First-principles data

DFT-r2SCAN predicts that intermetallic CaCu2In5 (space group Immm, #71) has a number of 3d electrons per copper atom in filled states of 9.7, a barycentre of the filled part of the Cu 3d band referenced to the Fermi energy of -3.53 eV, a number of 5s electrons per indium atom in filled states of 1.2, a barycentre of the filled part of the In 5s band referenced to the Fermi energy of -5.73 eV, a number of 5p electrons per indium atom in filled states of 2.3 and a barycentre of the filled part of the In 5p band referenced to the Fermi energy of -3.47 eV.
r²SCAN+rVV10 predicts that C18H10Cl8CuF4N2S2 (space group P-1) has a number of 2p electrons per fluorine atom in filled states of 5.2 and a DOS-weighted average of E − E_VBM over occupied F 2p states of -6.71 eV.
r²SCAN+rVV10 predicts that thallium indium chloride (Tl2InCl5) (space group C2/c, #15) has a number of 3p electrons per chlorine atom in filled states of 5.4 and a DOS-weighted average of E − E_VBM over occupied Cl 3p states of -1.74 eV.
DFT-r2SCAN predicts that intermetallic MnCo3Ga2 (space group Cmmm, #65) has a number of 4p electrons per gallium atom in filled states of 2.5 and a barycentre of the filled part of the Ga 4p band referenced to the Fermi energy of -4.20 eV.